Calculated properties

formula & symmetry & system & theory & remark & theoretical band gap [eV] \\
\hline
Ag3 Ca2 In1 & Cm & - & HSE12s & - & 0.00 \\
C4 Cr1 Sc3 & Immm & - & r²SCAN & - & 0.00 \\
Ge2 In6 Ir1 O8 & Fm3̄m & - & HSE06 & - & 0.00 \\
Pd1 Pt1 Si1 & P4/nmm & - & sX-LDA & - & 0.00 \\
As2 Ba1 Pd1 Zn1 & I4̄m2 & - & HSE06 & - & 0.00 \\
Cu1 F7 Sr2 & C2/c & - & HSE06 & - & 2.90 \\
Mo4 Ru3 W1 & P4/mmm & at the lattice parameters of Ti₄WRu₃ & r²SCAN & - & 0.00 \\
In1 Lu2 Si2 & Immm & - & HSE06 & - & 0.00 \\
Sr2NdBiO6 & P21/c & - & HSE06 & 4f levels left out & 3.57 \\
Bi1 Cs1 Mg1 & P4/nmm & - & LDA & - & 0.39 \\
Ba3Mg4La & P4/mmm & - & HSE06 & - & 0.00 \\
Se9 V2 & C2/c & - & HSE06 & - & 1.63 \\